Formula  Symmetry  Case  Functional  Result
O7TeV2  P212121, orthorhombic  -  HSE06  calculated bandgap 4.12 eV
As4Ba2CeTh  Imma, orthorhombic  temperature: 600, bands: hse06, carriers: holes, doping: 19  strained cells' levels (r²SCAN, without spin-orbit coupling)  hole deformation potential 2.1 eV